DFT results

| Compound | Symmetry | Theory | Result |
|---|---|---|---|
| In6MgSn2 | P-3m1 | DFT (PBEsol) | conventional cell volume (Z = 1) 229.0 Å³ |
| CuHfRh2 | P4/mmm | mBEEF | conventional cell volume 57.17 Å³; number of atoms in the cell 4; volume per atom 14.29 Å³ |
| GeO8SiW2 | Cmm2 | DFT (PBE) | unit cell volume 243.6 Å³; number of atoms in the cell 24 |
| Mg2PtSc | Cmcm | r2SCAN meta-GGA | unit cell volume 318.7 Å³; number of atoms in the cell 16 |
| As2BaPdRh | I-4m2 | DFT (PBEsol) | cell volume V 212.5 Å³; number of atoms in the cell 10 |
| ScTi2B2N2 | P-3m1 | r2SCAN meta-GGA | unit cell volume (Z = 3) 200.1 Å³; volume per atom 9.530 Å³ |
| Ba2Pd6AlAs | R-3m | r2SCAN meta-GGA | volume of the conventional unit cell (hexagonal axes) 657.9 Å³; number of atoms in the cell 30; volume per atom 21.93 Å³ |
| Ag2TeF6 | P-31m | AM05 | cell volume V (9 atoms) 147.1 Å³ |
| InSc2Zn | Pmmm | MACE-MPA-0 (machine-learned potential) | volume of the unit cell (4 atoms) 83.07 Å³ |
| BaN2Zr | R-3m | BEEF-vdW | volume of the unit cell (hexagonal axes, 12 atoms) 194.1 Å³; volume per atom 16.17 Å³ |
| Ag7Po6 | Pmm2 | r2SCAN meta-GGA | cell volume 364.5 Å³; number of atoms in the cell 13 |
| CsITe3 | C2 | r2SCAN meta-GGA | volume of the unit cell (Z = 32) 6958 Å³; volume per atom 43.49 Å³ |
| Ba2Pd6Si | Immm | r2SCAN meta-GGA | conventional cell volume 356.0 Å³; number of formula units Z 2; volume per atom 19.78 Å³ |
| B4Yb | P4/mbm | r2SCAN+rVV10 | unit cell volume 199.8 Å³; number of formula units Z 4 |
| Ga4N3P | P3m1 | PBE+D3 | unit-cell volume (8 atoms) 111.2 Å³ |
| matlockite ClFPb | - | PET-OMAD-S (machine-learned potential) | unit-cell volume 119.1 Å³; number of formula units Z 2 |
| N4Ta2Y | Cmcm | r2SCAN meta-GGA | unit cell volume (Z = 4) 326.8 Å³ |
| AlB3N4 | Imm2 | r2SCAN+D3(BJ) | cell volume (Z = 2) 164.8 Å³; volume per atom 10.30 Å³ |
| SSn5Te4 | Imm2 | DFT (PBEsol) | unit-cell volume 600.2 Å³; number of formula units Z 2 |
| B2MoO6Sn | R-3 | MACE-MPA-0 (machine-learned potential) | unit-cell volume (hexagonal axes) 357.5 Å³; number of atoms in the cell 30 |
| Sr2CoZnO2S2 | P3m1 | HSE06 hybrid DFT | unit cell volume (8 atoms) 153.8 Å³; volume per atom 19.23 Å³ |
| Mn3O25P6Si2 | P-31c | r2SCAN+U | unit cell volume 933.1 Å³; number of atoms in the cell 72; volume per atom 12.96 Å³ |
| CaO6Rh2Sr | C2/m | HSE06 hybrid DFT | cell volume 459.7 Å³; number of formula units Z 4 |
| HgMgTe2 | F-43m | r2SCAN+rVV10 | volume of the conventional unit cell 2179 Å³; number of formula units Z 16 |